Computed values

Task: estimate the DFT-PBEsol result for the (100) surface plane of SrNi$_{4}$In$_{2}$ [I4/mcm, #140] (7.8 Å thick).
Answer: WF 4.30 eV

Q: What does r2SCAN+rVV10 give for Hg4BeSe5 [I-4]?
A: The Bader partial charge averaged over Hg sites is 0.44 e, the Bader partial charge averaged over Be sites is 1.63 e and the Bader partial charge averaged over Se sites is -0.67 e.

Q: What does r2SCAN+rVV10 shifted to the HSE06 gap give for Ni2In-type rubidium sulfide?
A: The n$_{⊥c}$ (λ = 589 nm) is 2.00 and the c-axis refractive index at 589 nm is 1.95.

Task: estimate the r2SCAN+rVV10 result for a RuO$_{2}$ (110) contact to ML Sb$_{2}$Te$_{3}$ (remark: the sheet didn't stay whole).
Answer: energy per unit area to separate the interface into unrelaxed slabs 0.586 J/m², interface distance d 2.02 Å, WF of the contact 5.489 eV and vacuum-level shift ΔE$_{vac}$ upon sheet adsorption -0.713 eV

Q: What does DFT (r2SCAN) give for Zr$_{3}$PdSb$_{7}$ [Pnma, #62]?
A: The density of states at the Fermi level with spin-orbit coupling is 0.29 per eV per atom.

Task: estimate the r2SCAN+rVV10 shifted to the HSE06 gap result for αII-vanadyl phosphate.
Answer: direct absorption onset at α = 1 μm⁻¹ 3.72 eV, calculated onset energy in excess of the band gap E$_{g}$ 0.07 eV, direct absorption onset at α = 10 μm⁻¹ 3.94 eV, direct contribution to the absorption coefficient at 589 nm 0.00 per μm and ideal solar cell efficiency η (thickness L = 0.5 μm, direct absorption) 0.5 %

Task: estimate the hybrid DFT (HSE06) result for the (10$\bar{1}$1) surface plane of huntite-type holmium aluminum borate (O-terminated, with O and B beneath, from the bulk band edges) (remark: 4f levels left out).
Answer: surface ionisation energy 8.70 eV

Task: estimate the DFT (r2SCAN) result for LaZrIr [P4/nmm].
Answer: enthalpy of formation -0.76 eV per atom

Task: estimate the hybrid DFT (HSE06) result for GaGeSe [R-3m].
Answer: HSE06 Fermi surface complexity factor for electrons 0.9, HSE06 electron effective mass along the lightest direction 0.11 m₀, m$_{e}$* (HSE06, heaviest direction) 0.13 m₀, minimum vertical separation between the two lowest conduction bands near the CBM (HSE06) 1.02 eV, assured n-type complexity factor calculated with the HSE06 hybrid functional 0.9 and assured conduction-band density of states effective mass at the HSE06 level 0.12 m₀

Q: What does r2SCAN+rVV10 give for magnesium tetrafluoroborate [C2/m, #12]?
A: The mean Bader atomic volume of magnesium is 4.5 Å³, the mean Bader atomic volume of boron is 1.0 Å³ and the mean Bader atomic volume of fluorine is 14.2 Å³.

Q: What does DFT (r2SCAN) give for Nb$_{13}$Ru$_{3}$ [Amm2, #38]?
A: The niobium 4d occupation number per atom is 4.2, the mean energy of the filled niobium 4d states measured from the Fermi level is -2.01 eV, the ruthenium 4d occupation number per atom is 7.2 and the mean energy of the filled ruthenium 4d states measured from the Fermi level is -2.78 eV.

Task: estimate the PET-OMat-S+D3(BJ) (machine-learned potential) result for a two-dimensional structure of SbBO$_{3}$ [P$\bar{1}$, #2] (layer count 2).
Answer: cleaving energy 0.40 J/m²